Calculated properties

Crystal  Space group  Case  Method  Result
MnAu6Zn8  No. 148  -  r2SCAN meta-GGA  field gradient Vzz (Mn) 5.51 ×10²¹ V/m²; field gradient's asymmetry (Mn) 0.00; quadrupole coupling size (Mn) 44.0 MHz; highest NQR line (Mn) 13.2 MHz
Ag2PdGeSe4  I-4  -  r²SCAN+rVV10  absorption of a small sphere in water (400 to 700 nm) 17 μm²/μm³; absorption of a small sphere in water (700 to 1350 nm) 17 μm²/μm³
Zr3C2  No. 164  -1.5% biaxial strain in the (11-20) plane  HSE06 hybrid DFT  volume 15.2 Å³ per atom
MoCo23Rh24As24  No. 6  -  r2SCAN meta-GGA  density 10.10 g/cm³; energy above competing phases 130 meV/atom; cohesive energy 4.59 eV/atom; states at Fermi level 0.55 per eV per atom
Sr2LaAg3  No. 65  -  r2SCAN meta-GGA  electrons per atom (filled shells, La 5d) 2.6; band centre from the Fermi level (filled shells, La 5d) -1.64 eV; electrons per atom (filled shells, La 4f) 0.1; band centre from the Fermi level (filled shells, La 4f) -1.81 eV; electrons per atom (filled shells, Ag 4d) 9.8; band centre from the Fermi level (filled shells, Ag 4d) -4.97 eV
La2MoO6  I41/acd  Mo on La's site  r²SCAN with HSE06 band edges  emission width at 300 K (hole capture at charge +2) 0.67 eV
RhZr3S6  No. 148  -  r2SCAN meta-GGA  mean Bader charge (Rh) 0.44 e; mean Bader charge (Zr) 2.03 e; mean Bader charge (S) -1.09 e
CsKLaBiTe4  No. 10  -  AM05  calculated smallest direct gap 1.535 eV
Cs2Zn5(HPO4)6·4H2O  No. 2  -  r²SCAN+rVV10  hole mass (at 23° from the normal to the ab plane) 20 m_e; hole mass (at 22° from a) 24 m_e; hole mass (at 22° from the normal to the ac plane) 42 m_e
CsYFe2Cl8  No. 2  -  HSE06 hybrid DFT  calculated band gap 3.68 eV
Ca2SiN2  Cmce  -  r2SCAN meta-GGA  reflectance (450 nm) 20 %; reflectance (550 nm) 18 %; reflectance (633 nm) 16 %; reflectance (650 nm) 15 %
Sn6GeSi3  No. 160  -  GFN1-xTB (tight binding)  lowest optical phonon at the zone centre (negative if imaginary) 19.59 cm⁻¹